Calculated properties

At the HSE06 level, bismuth cadmium rhodium oxide (Bi₂CdRhO₆) in R3 shows a theoretical band gap of 0.11 eV.
According to r2SCAN+rVV10 with HSE06 band edges, monolayer PbI₂ on a PdBi₂ electrode (remark: this method failed a lab check: a barrier's change between two contacts, against spectra) has a hole Schottky barrier of 2.889 eV.
According to PBEsol, SrRhSi6 in P4/mmm has a cell volume per atom of 17.0 Å³ per atom.
According to MACE-MPA-0 (machine-learned potential), Na2SnGeTe4 in Fmm2 (remark: without LO-TO splitting) has an ω_max(Γ) of 187 cm-1.
According to r2SCAN+rVV10, C₁₇H₁₆HgO₂S₂ in P2₁ has an energy above the hull (EAH) of 212 meV per atom, a cohesive energy of 4.84 eV per atom, a density of 2.23 g/cc and a ΔH_f (incl. SOC) of -0.072 eV per atom.
According to r2SCAN + spin-orbit coupling, low-temperature covellite (copper monosulfide) (remark: The undoped crystal's own electrons and holes change the coefficient by 10 μV/K or more up to 10²¹ per cm³ at 300 K, up to 10²¹ at 600 K and up to 10²¹ at 900 K, and the second set's often at heavier doping and lower temperature too. Those values hang on the overlap, and on giving electrons and holes the same relaxation time. r2SCAN can close a real gap. HSE06 gives these bands no gap) has an intrinsic c-axis conductivity normalised by the relaxation time τ at 300 K of 34 ×10¹⁸ per Ω m s, an intrinsic c-axis conductivity normalised by the relaxation time τ at 600 K of 34 ×10¹⁸ per Ω m s and an intrinsic c-axis conductivity normalised by the relaxation time τ at 900 K of 34 ×10¹⁸ per Ω m s.
At the r2SCAN level, iron germanide (Fe₃Ge₂) in P6̄m2 shows a density of 7.55 g/cc.
At the r2SCAN level, SrNi₂Cu₃ intermetallic in Cmcm shows a partial DOS of Sr 4d states at E_F per eV and Sr atom of 0.42, a partial DOS of Ni 3d states at E_F per eV and Ni atom of 1.09 and a partial DOS of Cu 3d states at E_F per eV and Cu atom of 0.19.
According to HSE06, the (101) facet of plutonium oxyfluoride (PuOF) in P4/nmm (outermost layer OF, subsurface Pu, from the bulk band edges) has a VBM depth below vacuum of 4.27 eV.
At the HSE06, as a correction to r2SCAN+rVV10 level, a Cs₂LiAlAsP(100) slab in P1̄ shows a surface ionisation potential at the HSE06 level of 3.40 eV and a surface hybrid-functional (HSE06) electron affinity at the most stable facet of 1.14 eV.
At the r2SCAN with HSE06's shift level, amorphous La69Hf18Si13 oxide (remark: a learned potential made the glass) shows a theoretical Tauc gap energy E_T of 5.367 eV and a n at 633 nm of 2.005.
According to r2SCAN, barium pyroborate (Ba₂B₂O₅) in Pbcn has a cell volume per atom of 13.8 Å³ per atom.